DFT results

- cubic intermetallic Y$_2$AuMg [Fm$\bar{3}$m]: PET-OMat-S (machine-learned potential) cell volume V (Z = 4) 398.0 Å³
- tetragonal Cd$_2$SeTe [P$\bar{4}$m2]: PBEsol unit cell volume 124.6 Å³, number of formula units Z 1, volume per atom 31.15 Å³
- rhombohedral potassium cadmium magnesium arsenide (KCd$_2$Mg$_2$As$_3$) [R$\bar{3}$m]: PBEsol conventional cell volume (hexagonal axes) 607.9 Å³, number of formula units Z 3
- cubic double perovskite Ba$_2$O$_6$TaYb: BLYP volume of the unit cell (40 atoms) 626.8 Å³, volume per atom 15.67 Å³
- orthorhombic barium magnesium oxide (Ba$_2$MgO$_3$) [Immm]: MACE-MPA-0+D3(BJ) (machine-learned potential) cell volume 205.7 Å³, number of atoms in the cell 12
- Ir4AuSn5 [P4/mmm]: MACE-MPA-0 (machine-learned potential) unit-cell volume (10 atoms) 189.0 Å³, volume per atom 18.90 Å³
- rhombohedral Cd$_4$Mg$_3$SeTe$_6$ [R3m]: PET-MAD-S 1.6 (machine-learned potential) cell volume V (hexagonal axes, 42 atoms) 1412 Å³
- tetragonal yttrium aluminum gallium nitride (YAl$_2$GaN$_4$) [I4/mmm]: PET-OMAD-S (machine-learned potential) unit cell volume (Z = 2) 167.7 Å³
- monoclinic ordered Cs$_{0.75}$Rb$_{0.25}$O [C2]: MACE-MPA-0 (machine-learned potential) unit cell volume (16 atoms) 438.4 Å³, volume per atom 27.40 Å³
- hexagonal diamond Sn [P63/mmc]: PBE unit cell volume 147.0 Å³, number of atoms in the cell 4, volume per atom 36.74 Å³
- La3PuO4Cl4 [Pmm2]: r²SCAN+U volume of the unit cell 232.4 Å³, number of formula units Z 1
- GdCoB2 [Cc]: r2SCAN volume of the conventional unit cell 218.5 Å³, number of atoms in the cell 16, volume per atom 13.66 Å³